At the r²SCAN with spin–orbit coupling level, RbLa2AgS4 [Cmcm] shows a valence-band spin splitting of 0.00 meV, a valence-band spin-splitting coefficient α of 0.00 eV Å, a spin-splitting energy ΔE (CB) of 0.00 meV and a CB spin-splitting coefficient α of 0.00 eV Å. At the r²SCAN with spin–orbit coupling level, Na2SrCeO4 [P2/m] shows a valence-band spin splitting of 0.00 meV, a valence-band spin-splitting coefficient α of 0.00 eV Å, a spin-splitting energy ΔE (CB) of 0.00 meV and a CB spin-splitting coefficient α of 0.00 eV Å. At the r²SCAN with spin–orbit coupling level, Tl3AgBe2F8 [P-3m1] shows a valence-band spin splitting of 0.00 meV, a valence-band spin-splitting coefficient α of 0.00 eV Å, a spin-splitting energy ΔE (CB) of 0.00 meV and a CB spin-splitting coefficient α of 0.00 eV Å. According to r²SCAN with spin–orbit coupling, AgAl3As2Se2 [P-4m2] has a valence-band spin splitting of 0.00 meV and a spin-splitting energy ΔE (CB) of 0.00 meV.